Simulation summary

| crystal | space group | system | method | result |
|---|---|---|---|---|
| VNi7 | No. 225 | Cr substituting for vanadium, 1 out of 4 | PBEsol+DMFT | largest lasting magnetic moment of any d shell in the paramagnetic regime 3.698 Bohr magnetons; largest instantaneous d-shell magnetic moment 3.900 Bohr magnetons |
| CaMn2P2 | I4/mmm | +1% biaxial strain in the (001) plane | PBEsol+DMFT | largest lasting magnetic moment of any d shell in the paramagnetic regime 0.973 Bohr magnetons; largest instantaneous d-shell magnetic moment 2.103 Bohr magnetons; quasiparticle mass renormalization 2.277 |